Compound & Symmetry & System & Method & Remark & Magnetic moment [μB/atom] \\
\hline
KAgCoCl6 & C2 & - & r²SCAN+U+rVV10 & - & 0.0 \\
CoPt$_2$Pd$_5$ & I4/mmm & ferromagnetic configuration & BEEF-vdW & - & 0.5 \\
Fe2AsI8 & Cm & - & r²SCAN+U+rVV10 & - & 0.0 \\
Cd$_4$ZnBe$_3$S$_8$ & C2 & - & r²SCAN+rVV10 & - & 0.0 \\
FePt2Ni & P4/mmm & +4.5% shear strain between [110] and [001] & hybrid DFT (HSE06) & doubtful: the cells may be in different spin or electronic states, so their differences needn't come from the stated change & 1.4 \\
Ce$_2$W$_2$N$_5$H & Amm2 & - & DFT (r2SCAN) & - & 0.2 \\
BaHfAl & Pmmn & - & DFT (r2SCAN) & the magnetic order is undecided & 0.0 \\
Mn2GeN3 & Cmc21 & - & DFT (r2SCAN) & - & 0.0 \\
Hf2Ti3Ga4 & P21/c & - & DFT (r2SCAN) & - & 0.0 \\
Sr$_3$Ga$_2$As$_4$ & C2/c & - & hybrid DFT (HSE06) & - & 0.0 \\
NiRh$_5$ & Pmmm & - & DFT (r2SCAN) & - & 0.0 \\
europium oxysulfate & C2/c & - & r²SCAN+D3 & - & 1.3 \\
CdGa2SiP4 & I-42m & - & DFT (r2SCAN) & - & 0.0 \\
ZrMoO$_5$ & C222$_1$ & - & r²SCAN+rVV10 & - & 0.0 \\
LaWFe11 & Imm2 & - & DFT (r2SCAN) & - & 2.0 \\
Na$_2$SrCaF$_8$ & Imm2 & - & DFT (r2SCAN) & - & 0.0 \\